DFT results

Within r2SCAN, Na2TlW2Mo2O12 (space group P-4m2) is found to have a theoretical band gap of 0.00 eV.
NaMn(SO4)2 (space group P-1) was studied in r2SCAN+U, where its mean electron mass equals 10.00 m_e.
Sr₃Ni (space group P6₃22, no. 182) was studied in HSE06, where its energy of formation equals 0.00 eV/atom.
YZnPO (space group R-3m, no. 166) was studied in r2SCAN, where its thermal pressure at 300 K (a) equals 3.2 MPa/K, its thermal pressure at 300 K (b) equals 3.2 MPa/K and its thermal pressure at 300 K (c) equals 3.4 MPa/K.
SrRhPdSb₂ (space group P4/nmm, no. 129) was studied in r2SCAN, where its field gradient Vzz (Sr) equals 0.83 ×10²¹ V/m², its field gradient's asymmetry (Sr) equals 0.00, its quadrupole coupling size (Sr) equals 6.14 MHz, its highest NQR line (Sr) equals 1.02 MHz, its field gradient Vzz (Rh) equals -3.42 ×10²¹ V/m² and its field gradient's asymmetry (Rh) equals 0.00.
Hf₃Ni₂Ru (space group P4/mmm, no. 123) was studied in r2SCAN, where its interband ε2 (3 eV) equals 13 and its interband ε2 (5 eV) equals 14.
Within r2SCAN, NbNi14Al (space group P4/mmm) is found to have a log moment slope with log volume of 1.06 and a hydrostatic bulk modulus of 215 GPa.
Within r2SCAN+U, NiFeNbO4F2 (space group Pm) is found to have an elastic constant (C11) of 200 GPa, an elastic constant (C12) of 118 GPa, an elastic constant (C13) of 137 GPa, an elastic constant (C22) of 380 GPa, an elastic constant (C23) of 118 GPa and an elastic constant (C33) of 194 GPa.
Cs₂MnI₂Br₄ (space group I4/mmm, no. 139) was studied in r2SCAN+U+rVV10, where its other spins edge below the valence band top equals 0.02 eV and its other spins edge above the conduction band bottom equals 2.63 eV.
ZnTi₄N₂S (space group P-6m2, no. 187) was studied in HSE06, where its theoretical band gap equals 0.00 eV.
Within r2SCAN, Ni3AuAl2 (space group P6/mmm) (on the lattice of Ni3AuIn2) (remark: doubtful) is found to have a density of states within about 0.2 eV of the Fermi level of 0.748 states/eV per atom and a largest spin moment on one atom of 0.202 μB.
Within RPBE, cubic SrTiO₃ is found to have an isotropic shear modulus of 102 GPa, an isotropic Young's modulus of 251 GPa, an isotropic Poisson's ratio of 0.233, an elastic constant C11 of 285 GPa, an elastic constant C12 of 92.5 GPa and an elastic constant C13 of 92.5 GPa. When it is measured, the shear modulus is 116.8 GPa, the Young's modulus is 267 GPa, the Poisson's ratio is 0.237, the C11 is 318.1 GPa (single crystal, 293 K, ultrasonic) and the C12 is 102.5 GPa (single crystal, 293 K, ultrasonic).
Within HSE06, the CaMgCu₂P₂ (11-20) surface (space group P-3m1, no. 164) (3.9 Å film) is found to have a surface electron affinity of 3.30 eV.
amorphous 44.9Al₂O₃–40.6SiO₂–14.5ZrO₂ (mol%) was studied in r2SCAN+rVV10 (remark: a learned potential made the glass), where its density equals 3.16 g/cm³.
Recoil-free γ-ray resonance absorption by ruthenium-99 in YZrRuIr (space group P4mm, no. 99) was studied in r2SCAN, where its isomer shift against Ru metal (Ru) equals -0.11 mm/s, its quadrupole coupling (Ru) equals 0.20 mm/s, its field gradient Vzz (Ru) equals 2.60 ×10²¹ V/m² and its field gradient's asymmetry (Ru) equals 0.00.
Within PBEsol, Ca₂SeS₂ (space group C2/m, no. 12) (remark: doubtful) is found to have a mean electronic relative permittivity of 7.525 and a long-wavelength refractive index (mean over directions) of 2.743.